DFT results

Calculations on ordered Sr0.5Ca1.5Zn (P4/mmm) with r2SCAN meta-GGA (remark: doubtful) yield a ħω_p,c of 3.767 eV. With r2SCAN meta-GGA, we obtain for AlV2C (R-3m) (lattice parameters set to Ti2AlC values) (remark: doubtful) a ħω_p,c of 3.905 eV.